Simulation summary

| compound | space group | functional | average interband contribution to Im(ε) in the 800–2500 nm range |
|---|---|---|---|
| Ba2SrAg3 | P4/mmm | r²SCAN | 7.0 |